compound  space group  theory  result
tetragonal Cu$_{3}$Mg$_{2}$CdAs$_{4}$  #111  RPBE  cell volume V 221.1 Å³; number of atoms in the cell 10; volume per atom 22.11 Å³
orthorhombic LiSbSe$_{2}$  #43  hybrid DFT (HSE06)  unit-cell volume (32 atoms) 756.5 Å³
cubic FeRh$_{10}$B$_{3}$  #225  DFT (r2SCAN)  volume of the unit cell (112 atoms) 1408 Å³; volume per atom 12.57 Å³
orthorhombic CrSeI  #59  r2SCAN+rVV10  volume of the conventional unit cell (6 atoms) 164.5 Å³
Sc7C5  C2/m  DFT (r2SCAN)  unit-cell volume 340.6 Å³; number of formula units Z 2
triclinic Na$_{17}$Li$_{3}$H$_{2}$(CH$_{3}$)$_{2}$(CN$_{2}$)$_{8}$  #1  r2SCAN+rVV10  unit-cell volume (54 atoms) 637.7 Å³
tetragonal Zr$_{2}$Sn  #140  OFR2  unit cell volume 269.5 Å³; number of formula units Z 4; volume per atom 22.46 Å³
orthorhombic Al$_{2}$B$_{3}$As$_{3}$Sb$_{2}$  #44  DFT (r2SCAN)  conventional cell volume (Z = 2) 384.2 Å³